DFT results

Cu2ZnSiS2Se2 in Fmm2, No. 42; r2SCAN; lowest optical phonon at the zone centre (negative if imaginary): 72.19 cm⁻¹; mean lattice thermal conductivity at 300 K: 6.169 W/(m K); mean lattice thermal conductivity at 300 K with a single isotope of each element: 6.255 W/(m K)